Calculated properties

[r²SCAN+U] monoclinic KV6O11 (P21): electrons per atom (filled shells, K 3p) = 6.0, band centre from the valence band top (filled shells, K 3p) = -12.95 eV, electrons per atom (filled shells, V 3d) = 3.0, band centre from the valence band top (filled shells, V 3d) = -3.38 eV, electrons per atom (filled shells, O 2p) = 4.9, band centre from the valence band top (filled shells, O 2p) = -4.56 eV